When Ac2CuP2O (space group C2/m, No. 12) is calculated with DFT-r2SCAN, the unit cell volume (24 atoms) is 530.4 Å³.

When Zr2MoN3 (space group I4/mmm, No. 139) is calculated with DFT-r2SCAN, the unit cell volume is 137.8 Å³ and the number of formula units Z is 2.

We ran rVV10 on NbMo3S8 (space group R3m, No. 160) and found that its unit cell volume (hexagonal axes, 36 atoms) is 671.4 Å³ and its volume per atom is 18.65 Å³.

When WMoSe4 (space group Cm, No. 8) is calculated with PET-OMAD-S+D3(BJ) (machine-learned potential), the unit cell volume is 224.3 Å³ and the number of formula units Z is 2.